Simulation summary

Mg3Gd4CaLi3NaSi4O16F8 (C2) by hybrid DFT (HSE06) -> volume of the conventional unit cell 1819 Å³, number of formula units Z 4
GeS (Imma) by vdW-DF-cx -> cell volume 218.8 Å³, number of atoms in the cell 8, volume per atom 27.35 Å³
HgCu2BiLaSr3O10 (P1) by r2SCAN+U -> conventional cell volume (18 atoms) 255.1 Å³
Zn3WN4 (zinc tungsten nitride) (I-42m) by DFT (r2SCAN) -> unit cell volume 193.0 Å³, number of formula units Z 2
SnTiS3Se (P3m1) by DFT-LDA -> unit-cell volume 121.6 Å³, number of atoms in the cell 6
Rh2Au3Zn4 intermetallic (P-3m1) by DFT (r2SCAN) -> unit-cell volume 132.7 Å³, number of formula units Z 1
VRuSi (vanadium ruthenium silicide) (F-43m) by DFT (r2SCAN) -> unit cell volume 185.0 Å³, number of formula units Z 4
Zr2HfIn3 (P4/mmm) by DFT-LDA -> unit cell volume (Z = 1) 122.3 Å³, volume per atom 20.38 Å³